First-principles data

Calculations on Hf2ON2 (P1) with r²SCAN yield an E_hull of 6 meV atom⁻¹, a crystal binding energy relative to isolated atoms of 7.49 eV/atom, a mass per unit volume of 10.5 g/cc and a ΔHf (incl. SOC) of -2.460 eV/atom. With r²SCAN+rVV10, we obtain for Tl2HgSnS4 (I-42m) an electron DOS mass mde of 0.59 mₑ, a conduction-band effective DOS at 300 K of 1.1e+19 per cm³, an energy separation between the two lowest conduction bands of 1.09 eV, an effective hole mass of 0.63 mₑ, a density of states effective mass of holes of 0.71 mₑ and an effective density of states in the valence band at 300 K of 1.5e+19 per cm³. Calculations on SnHf2S5Se (P3m1) ((0001) biaxial strain, ε∥ = +3%, ε⊥ = 0) with rev-vdW-DF2 yield a direction-averaged hole mass mh (harmonic mean) of 0.329 mₑ, an E_strain of 18.79 meV atom⁻¹ and an average in-plane stress (σxx + σyy)/2 (tensile > 0) of 4.263 GPa. With r²SCAN, we obtain for tau-Co23B6 a Co 3d projected DOS at the Fermi level (states/eV per Co atom) of 0.85 and a B 2p projected DOS at the Fermi level (states/eV per B atom) of 0.21. Calculations on Rh2Co (P-3m1) with r²SCAN yield an intraband plasma frequency of 6.61 eV, a root mean square (RMS) electron velocity on the Fermi surface of 4.28 ×10⁵ m/s, a ρ0λ product of 5.66 ×10⁻¹⁶ Ω m², a minimum unscreened plasma frequency of 3.86 eV, a largest intraband plasma frequency of 7.62 eV and a ρλ along the most favorable axis of 4.49 ×10⁻¹⁶ Ω m². With r²SCAN, we obtain for Zn9ZrSc2 (R-3m) a Sc 3d projected DOS at the Fermi level (states/eV per Sc atom) of 1.34, a Zr 4d projected DOS at the Fermi level (states/eV per Zr atom) of 1.65 and a Zn 3d projected DOS at the Fermi level (states/eV per Zn atom) of 0.014. Calculations on PdCaP2O7 (Imma) with r²SCAN (remark: without LO-TO splitting) yield a highest Γ-point phonon frequency of 1243 cm⁻¹. With r²SCAN with spin–orbit coupling, we obtain for Rh2Th (P63/mmc) (remark: The undoped crystal's own electrons and holes change the coefficient by 10 μV/K or more up to 10²¹ per cm³ at 300 K, up to 10²¹ at 600 K and up to 10²¹ at 900 K, and the second set's often at heavier doping and lower temperature too. Those values, of which some even have their sign reversed, hang on the overlap, and on giving electrons and holes the same relaxation time. HSE06 gives these bands no gap) a σ/τ (undoped, 300 K) of 78 ×10¹⁸ per Ω m s, a σ/τ (undoped, 600 K) of 81 ×10¹⁸ per Ω m s and a σ/τ (undoped, 900 K) of 86 ×10¹⁸ per Ω m s. With r²SCAN, we obtain for SnPt6Ti (P4/mmm) a bulk modulus K of 234 GPa. With r²SCAN, we obtain for the LuFrSe2 (11-20) surface (R-3m) (6.2 Å thick film) a calculated VBM–CBM gap of 1.8 eV. With r²SCAN, we obtain for MnFeRhSi (F-43m) (remark: metallic, and in good metals electrons carry most of the heat) a Pugh's ductility index (B/G) of 1.99, a longitudinal sound velocity of 6.10 km s⁻¹, a transverse sound velocity of 3.34 km s⁻¹, a Debye velocity of 3.73 km s⁻¹, a θ_Debye of 482 K and a minimum phonon thermal conductivity of 1.3 W m⁻¹ K⁻¹. Calculations on Ta2Ir (I4/mcm) with PET-OMat-S (machine-learned potential) yield a mean atomic volume of 18 A^3/atom. Calculations on a neutral Cu-site vacancy in Al3CuLa (I4mm) (copper chemical potential at its upper limit) with r²SCAN yield an unrelaxed defect formation energy of 1.78 eV and a ΔM_net of 0.0 μB. Calculations on UTh4O10 (R-3m) with r²SCAN+U yield a U 5f PDOS per atom integrated over occupied states of 2.7, a centre of gravity of the occupied U 5f states with respect to the top of the valence band of -1.10 eV, an O 2p PDOS per atom integrated over occupied states of 4.7 and a centre of gravity of the occupied O 2p states with respect to the top of the valence band of -3.84 eV. With r²SCAN with spin–orbit coupling, we obtain for electrons in InAlSeS2 (Cmc21) a maximum S²σ/τ at 300 K for abs(S) ≥ 100 μV/K of 2.1 ×10¹⁰ W/(m K² s) and a maximum S²σ/τ at 600 K for abs(S) ≥ 100 μV/K of 16 ×10¹⁰ W/(m K² s). Calculations on CuLaBaSe3 (Cmcm) with r²SCAN+rVV10 yield a mean atomic volume of 28 A^3/atom. Calculations on holes in RhKCs2F6 (Fm-3m) with HSE06 with spin–orbit coupling (remark: The holes are so heavy that they may hop rather than move in bands, which the calculation assumes) yield a maximum power factor divided by relaxation time at 300 K of 0.33 ×10¹⁰ W/(m K² s), a maximum power factor divided by relaxation time at 600 K of 0.25 ×10¹⁰ W/(m K² s) and a maximum power factor divided by relaxation time at 900 K of 0.34 ×10¹⁰ W/(m K² s). Calculations on Ca2SbSe (C2/m) with r²SCAN+rVV10 yield an interband ε2 at 0.5 eV of 1.4, an interband ε2 at 0.75 eV of 4.3, an interband ε2 at 1 eV of 7.8, an interband ε2 at 1.25 eV of 5.8, an interband ε2 at 1.5 eV of 2.6 and an interband ε2 at 2 eV of 1.6. With r²SCAN shifted to the HSE06 gap, we obtain for InAuS2 (P63/mmc) a calculated onset–gap separation (E_onset − E_gap) of 0.91 eV, a photon energy hν at the 10 per micron onset of direct absorption of 3.32 eV, a direct optical absorption coefficient α at λ = 589 nm of 0.042 per μm and a theoretical maximum power conversion efficiency of a 0.5 μm thick solar cell from direct absorption of 8.1 %. Calculations on V2MnK2O7 (P-421m) with HSE yield a calculated min. direct gap of 3.47 eV. Calculations on In2B5N6P (R3m) with PET-MAD-S 1.6 (machine-learned potential) (remark: without LO-TO splitting) yield a highest Γ-point phonon frequency of 1244 cm⁻¹. With r²SCAN, we obtain for Co2Rh5Pt5 (C2/m) an elastic tensor component C44 of 135 GPa, an elastic tensor component C55 of 149 GPa, an elastic tensor component C66 of 144 GPa, an elastic tensor component C15 of -7.5 GPa, an elastic tensor component C25 of 4.3 GPa and an elastic tensor component C35 of -6.2 GPa. Calculations on Li4DySc3Se8 (R-3m) with r²SCAN shifted to the HSE06 gap (remark: 4f levels left out) yield a calculated onset–gap separation (E_onset − E_gap) of 0.85 eV, a photon energy hν at the 10 per micron onset of direct absorption of 3.07 eV, a direct optical absorption coefficient α at λ = 589 nm of 0.0072 per μm and a theoretical maximum power conversion efficiency of a 0.5 μm thick solar cell from direct absorption of 5.2 %. With r²SCAN, we obtain for PdZr4As (P4/mcc) a colour parameter L* of 80, a CIELAB red-green coordinate a* of -1, a b* coordinate in CIELAB colour space of 7 and a C* value in CIELAB color space of 7.